Computed values

r²SCAN with HSE06 band edges predicts that a Si-for-Ga substitution in triclinic Sr₃Ga₄O₉ (P1̄, no. 2) (site 2i at 0.25 0.75 0.44, in the growth that favours it most) has a defect formation energy E^f for a mid-gap Fermi level of -0.57 eV.
r²SCAN+rVV10 gives an Ag(100)/Ba₂BiSbO₆(112̄0) junction a shortest film–substrate distance of 2.26 angstrom and an interface dipole potential step ΔV of -0.0918 eV.
LDA predicts that a Bi-for-Si substitution (site 1 of 4) in trigonal Ge₃Si (P3m1, no. 156) (1 in 12) (remark: doubtful) has a net magnetic moment of the simulation cell (spin only) of 0.284 μB and a maximum atom-resolved spin moment of 0.042 μB.
r²SCAN+U gives Ag2NiO3 (P-3m1) a logarithmic volume derivative of the magnetic moment of 0.59 and a K of 158 GPa.
r²SCAN+rVV10 gives tetragonal MgAu₂F₁₂ (P4̄m2, no. 115) a density-of-states mass of conduction electrons of 2.8 m₀, an effective density of states for electrons at T = 300 K of 1.2e+20 cm⁻³, an energy distance from the lowest conduction band to the next of 0.00 eV, a mh* of 4.5 m₀, a m*_DOS,h of 8.6 m₀ and a VB effective density of states at 300 K of 6.3e+20 cm⁻³.
r²SCAN predicts that ScZrZn2Ga2 (P-3m1) has an unscreened plasma energy of the conduction electrons of 3.47 eV, an unscreened plasma energy (minimum over polarisation directions) of 2.93 eV, a first (lowest) plasmon energy of 14.63 eV, a solar absorptance of an opaque sample of 47 %, a visible transmittance T_vis at a film thickness of 10 nm of 27 % and a spectral width of the indefinite-permittivity range of 0.00 eV.
r²SCAN+rVV10 gives La4Ge2I3 (P-3m1) a cell volume per atom of 35.4 A^3/atom.
HSE06 with spin–orbit coupling gives holes in LaScO3 (R-3c) a S (300 K, doping 1e+18 cm⁻³) of 491 uV/K, a S (300 K, doping 1e+19 cm⁻³) of 297 uV/K, a S (300 K, doping 1e+20 cm⁻³) of 132 uV/K and a S (300 K, doping 1e+21 cm⁻³) of 109 uV/K.
r²SCAN gives tetragonal Nb₃VW₄ (P4/mmm, no. 123) a L* of 80, a CIELAB a* of 1, a b* of 1 and a CIELAB chroma C* of 1.
r²SCAN gives MnFeAl2 (Pmmm) an intermediate-to-maximum principal plasma frequency ratio of 0.71, a total solar absorptance of a smooth, flat surface of 49 %, a light transmittance τv of a layer of thickness 10 nm under daylight illumination of 25 %, a plasmonic figure of merit −ε′/ε″ at 633 nm of 0.00, a R at 633 nm of 47 % and a polarization contrast in reflectance at 633 nm of 5 points.
r²SCAN+rVV10 predicts that trigonal TlTmSnBr₆ (P312, no. 149) has a CBM effective mass of 1.30 m₀.
r²SCAN gives tetragonal Zr₂RuPtBi₂ (I4̄2d, no. 122) an electron Fröhlich parameter αe of 0.164, a binding energy of the electron polaron of 4.3 meV, an electron polaron effective mass of 0.22 m₀, a hole Fröhlich parameter αh of 0.273, a stabilisation energy of the hole polaron of 7.2 meV and a mean longitudinal optical phonon energy of 26 meV.
r²SCAN predicts that β-Au₇Ga₂ has a mean atoms-in-molecules (AIM) basin volume for Au of 18.5 Å3 and a mean atoms-in-molecules (AIM) basin volume for Ga of 12.4 Å3.
r²SCAN+U gives inverse spinel NiGa₂O₄ (Imma, no. 74) a density-of-states mass of conduction electrons of 0.28 m₀, an effective density of states for electrons at T = 300 K of 3.7e+18 cm⁻³, a separation between the lowest conduction band and the next one of the same spin of 1.76 eV, a mh* of 2.2 m₀, a m*_DOS,h of 5.1 m₀ and a VB effective density of states at 300 K of 2.8e+20 cm⁻³.
r²SCAN gives tetragonal Ag₂Au₂Sb (P4/mbm, no. 127) a ΔHf of 0.03 eV atom⁻¹.
r²SCAN+rVV10 gives monoclinic CoBr₃ (C2/m, no. 12) a lowest zone-center optical phonon frequency (negative if imaginary) of 83.39 cm^-1.